Calculated properties

Formula  Space group  System  Method  Remark  Result
monoclinic FeSn(PO4)2  P2_1/m, monoclinic  at a temperature of 600 K  r²SCAN+U  -  κ_lat (a axis) 3.0 W m-1 K-1; lattice thermal conductivity along the b axis 3.1 W m-1 K-1; c-axis lattice thermal conductivity 2.6 W m-1 K-1
monoclinic Rb3Y2SbTe6  C2/m, monoclinic  -  DFT-HSE06  -  theoretical direct band gap 2.58 eV; theoretical electronic band gap Eg with SOC included 2.33 eV; theoretical minimum vertical band gap in the presence of SOC 2.38 eV
Fd-3m Si(110) on P21/c Ba2TiO4(10-1)  -  -  r²SCAN+rVV10  -  ideal work of separation (W_sep) 1.72 J/m^2; shortest distance across the interface 1.70 Å; interface dipole potential 2.76 eV
P6_3/mmc Pm(0001)/R-3m MgCN2(01-12) interface  -  -  r²SCAN+rVV10  this method failed a lab check: work of separation  ideal work of separation (W_sep) 0.93 J/m^2
P6/mmm NbAu2(10-10)/P-3m1 SrMg2N2(0001) interface  -  -  r²SCAN+rVV10  -  shortest distance across the interface 1.98 Å; interface dipole potential 2.52 eV
monoclinic C8H18N2NiP2S2  P2_1/c, monoclinic  -  r²SCAN+rVV10  -  magnitude of CQ(Ni) 49.8 MHz; highest nuclear quadrupole resonance frequency of nickel 25.3 MHz; main component Vzz of the EFG tensor at P -6.55 ×10²¹ V/m²; ηQ(P) 0.10; main component Vzz of the EFG tensor at S 21.1 ×10²¹ V/m²; ηQ(S) 0.05
scheelite-type LiBiF4  -  -  DFT-r2SCAN  -  average total dielectric constant (electronic + ionic) 16.0; average polar optical phonon energy ħω_po 52 meV; mean energy of the phonon modes ⟨Eph⟩ 31 meV
Ba3Au4Al4  I-43m  -  DFT-r2SCAN  -  unscreened Drude ħω_p 2.72 eV; lowest-energy plasmon 10.20 eV; LSPR quality factor −ε′/ε″ (λ = 633 nm) 0.29; solar absorptivity of the opaque material 42 %; visible light transmittance of a 10 nm film 31 %; interband ε2 averaged over 800–2500 nm 35